At the r2SCAN level, Tl<sub>2</sub>GeTe<sub>3</sub>O<sub>12</sub> (R-3m, rhombohedral) shows a volume of the unit cell (hexagonal axes) of 750.1 Å³, a number of formula units Z of 3 and a volume per atom of 13.89 Å³.
At the PBEsol level, ThCr2Si2-type SrPd<sub>2</sub>Sb<sub>2</sub> shows a volume of the unit cell (Z = 2) of 231.8 Å³.
At the r2SCAN level, Cd4SSe2Te (P-4m2) shows a volume of the unit cell (8 atoms) of 235.3 Å³.
According to r2SCAN, Sc3ZrSb2 (P-4m2) has a volume of the unit cell (Z = 1) of 139.6 Å³ and a volume per atom of 23.26 Å³.
According to r2SCAN, In<sub>2</sub>NbVO<sub>8</sub> (I-4, tetragonal) has a volume of the unit cell of 270.7 Å³ and a number of formula units Z of 2.
At the r2SCAN+rVV10 level, MnP-type FeAs (Pnma) shows a volume of the unit cell (8 atoms) of 109.9 Å³ and a volume per atom of 13.74 Å³.
According to r2SCAN, anti-CdI2-type ditantalum carbide has a volume of the unit cell (Z = 1) of 41.41 Å³ and a volume per atom of 13.80 Å³.
At the r2SCAN level, Ti<sub>4</sub>AgZn (P4/mmm, tetragonal) shows a volume of the unit cell of 99.44 Å³ and a number of formula units Z of 1.
At the r2SCAN level, In<sub>2</sub>UN<sub>4</sub> (Fd-3m, cubic) shows a volume of the unit cell of 808.1 Å³, a number of atoms in the cell of 56 and a volume per atom of 14.43 Å³.
At the r2SCAN level, BeZnSi<sub>2</sub>P<sub>4</sub> (I-4, tetragonal) shows a volume of the unit cell (16 atoms) of 284.5 Å³.
At the rigid-ion Morse (force field) level, GeSnSi<sub>2</sub>O<sub>8</sub> (P3, trigonal) shows a volume of the unit cell (12 atoms) of 229.7 Å³.
According to HSE06, CaMnF<sub>6</sub> (C2/m, monoclinic) has a volume of the unit cell of 255.5 Å³ and a number of atoms in the cell of 16.
At the PBEsol level, MgV<sub>2</sub>O<sub>4</sub> (R3m, rhombohedral) (remark: not the ground state; doubtful) shows a volume of the unit cell (hexagonal axes) of 431.7 Å³ and a number of atoms in the cell of 42.
According to PBE, chalcopyrite LiInTe2 (I-42d) has a volume of the unit cell (16 atoms) of 550.2 Å³ and a volume per atom of 34.39 Å³.
According to r2SCAN+rVV10, Cs2TiI4Cl2 (C2/m) has a volume of the unit cell (18 atoms) of 673.2 Å³.
According to rVV10, SnGeSeS (Pm, monoclinic) has a volume of the unit cell of 204.5 Å³ and a number of atoms in the cell of 8.
At the B3LYP level, CsGdHgSe3 (Cmcm) shows a volume of the unit cell of 838.1 Å³ and a number of atoms in the cell of 24.
According to r2SCAN, CsCaRh<sub>4</sub>As<sub>4</sub> (P4/mmm, tetragonal) has a volume of the unit cell (Z = 1) of 213.2 Å³.
According to HSE06, AgGaS<sub>2</sub> (AGS) (R3m, rhombohedral) has a volume of the unit cell (hexagonal axes, Z = 3) of 229.6 Å³.
At the r2SCAN level, Ni<sub>4</sub>Pd<sub>4</sub>Pt (I4/mmm, tetragonal) shows a volume of the unit cell (18 atoms) of 238.1 Å³ and a volume per atom of 13.23 Å³.
At the HSE06 level, TaTiRu6 (P4/mmm) shows a volume of the unit cell (Z = 1) of 112.2 Å³.
At the r2SCAN level, LaMg<sub>2</sub>Ge<sub>2</sub> (P-3m1, trigonal) shows a volume of the unit cell (5 atoms) of 125.7 Å³.
At the mBEEF level, LaFeSi3 (I4mm) shows a volume of the unit cell (Z = 2) of 165.3 Å³.
At the LDA level, Sr2AuSb (I4/mmm) shows a volume of the unit cell (8 atoms) of 226.8 Å³ and a volume per atom of 28.35 Å³.